Al<sub>3</sub>YCaO<sub>7</sub> (Cmm2) was studied in r²SCAN, where its volume of the conventional unit cell equals 596.2 Å³ and its number of atoms in the cell equals 48.
Within r²SCAN-L, Al<sub>6</sub>PtSr (P4/mmm) is found to have a volume of the conventional unit cell of 158.3 Å³ and a number of formula units Z of 1.
AlNa<sub>2</sub>I<sub>3</sub> (Immm) was studied in r²SCAN+SOC, where its volume of the conventional unit cell equals 420.6 Å³ and its number of atoms in the cell equals 12.
Within r²SCAN, ZnTiSbP<sub>3</sub>O<sub>12</sub> (R3c) is found to have a volume of the conventional unit cell (hexagonal axes, Z = 6) of 1317 Å³.
Within r²SCAN+rVV10, Al<sub>5</sub>As<sub>3</sub>S<sub>3</sub> (Pmm2) is found to have a volume of the conventional unit cell of 248.4 Å³ and a number of formula units Z of 1.
rock-salt HfN (Fm-3m) was studied in r²SCAN, where its volume of the conventional unit cell (8 atoms) equals 92.69 Å³ and its volume per atom equals 11.59 Å³.
rhombohedral Bi<sub>2</sub>Se<sub>3</sub> was studied in LDA, where its volume of the conventional unit cell (hexagonal axes) equals 409.9 Å³ and its number of formula units Z equals 3.
SiGe<sub>3</sub> (P3m1) was studied in GGA-PBE, where its volume of the conventional unit cell equals 183.5 Å³ and its number of formula units Z equals 2.
Within r²SCAN, Pb4SSe3 (P4/mmm) is found to have a volume of the conventional unit cell of 230.7 Å³ and a number of atoms in the cell of 8.
hexagonal close-packed Lu was studied in r²SCAN, where its volume of the conventional unit cell (2 atoms) equals 57.92 Å³ and its volume per atom equals 28.96 Å³.
NbSe (P-6m2) was studied in OFR2, where its volume of the conventional unit cell (Z = 1) equals 35.10 Å³ and its volume per atom equals 17.55 Å³.
Within r²SCAN, OsMgNdPbO<sub>6</sub> (P2<sub>1</sub>) is found to have a volume of the conventional unit cell (20 atoms) of 247.8 Å³.
osbornite (TiN) was studied in LAK, where its volume of the conventional unit cell (8 atoms) equals 78.26 Å³.
CsCl-type CdGd was studied in PET-OMat-S (machine-learned potential), where its volume of the conventional unit cell (Z = 1) equals 54.39 Å³.
Within r²SCAN, Rh<sub>5</sub>VMg<sub>2</sub>B<sub>2</sub> (P4/mbm) is found to have a volume of the conventional unit cell (20 atoms) of 254.0 Å³.
V<sub>2</sub>MgSe<sub>4</sub> (C2/m) was studied in r²SCAN (remark: doubtful: a missing or small moment may come from starting with too little spin, or none), where its volume of the conventional unit cell (Z = 2) equals 268.6 Å³.
Ni3Pd (Pmm2) was studied in EAM (force field), where its volume of the conventional unit cell equals 48.55 Å³ and its number of formula units Z equals 1.
CsPO<sub>2</sub>F<sub>2</sub> (Pnma) was studied in r²SCAN, where its volume of the conventional unit cell (Z = 4) equals 458.9 Å³.
WSeS (P-3m1) was studied in GFN1-xTB (tight binding), where its volume of the conventional unit cell (Z = 4) equals 214.3 Å³ and its volume per atom equals 17.86 Å³.
Within PBE+D3(BJ), CdGeO<sub>2</sub>Br<sub>2</sub> (Pmm2) is found to have a volume of the conventional unit cell (6 atoms) of 113.9 Å³.
Within GGA-PBE, Pd<sub>2</sub>Pt<sub>2</sub>GeSi<sub>3</sub> (Pm) is found to have a volume of the conventional unit cell of 125.7 Å³ and a number of formula units Z of 1.
Mg3MnO4 (R-3m) was studied in r²SCAN+U, where its volume of the conventional unit cell (hexagonal axes, 24 atoms) equals 233.3 Å³.
RuTa<sub>2</sub>Ge<sub>2</sub> (P4/mbm) was studied in r²SCAN, where its volume of the conventional unit cell (10 atoms) equals 159.0 Å³.
AlCuNi (Cmcm) was studied in r²SCAN, where its volume of the conventional unit cell (12 atoms) equals 139.8 Å³.
Within GGA-PBEsol, Pb<sub>2</sub>NaCsI<sub>6</sub> (P4/mmm) is found to have a volume of the conventional unit cell of 485.3 Å³ and a number of atoms in the cell of 10.
CdHgTe<sub>2</sub> (R3m) was studied in LDA, where its volume of the conventional unit cell (hexagonal axes, 12 atoms) equals 405.1 Å³.
Ac<sub>2</sub>GdLaO<sub>6</sub> (C2/m) was studied in r²SCAN, where its volume of the conventional unit cell (40 atoms) equals 677.2 Å³.
PdLaSr (Cmcm) was studied in r²SCAN+rVV10, where its volume of the conventional unit cell (12 atoms) equals 413.8 Å³.
Within HISS+SOC, AuAg<sub>2</sub>Li<sub>3</sub>F<sub>6</sub> (C2/m) is found to have a volume of the conventional unit cell of 295.9 Å³, a number of formula units Z of 2 and a volume per atom of 12.33 Å³.
Within GGA-PBEsol, Ga<sub>12</sub>IrCo<sub>3</sub> (Amm2) is found to have a volume of the conventional unit cell of 507.1 Å³ and a number of atoms in the cell of 32.
Sb<sub>2</sub>Te<sub>3</sub> (C2/m) was studied in r²SCAN+D3(BJ), where its volume of the conventional unit cell equals 662.3 Å³, its number of formula units Z equals 4 and its volume per atom equals 33.12 Å³.
Within r²SCAN, Al<sub>2</sub>GaLiAs<sub>2</sub>Se<sub>2</sub> (Pmc2<sub>1</sub>) is found to have a volume of the conventional unit cell (32 atoms) of 737.0 Å³.